DFT results

According to r2SCAN shifted to the HSE06 gap with spin–orbit coupling, AgBiMo4O14 (I4, #79) has a refractive index in the long-wavelength limit of 2.05, a high-frequency dielectric constant ε_∞ of 4.22, a refractive index at 589 nm of 2.12, a birefringence Δn at long wavelengths of 0.027, a birefringence at 589 nm of 0.028 and an Abbe number of 22.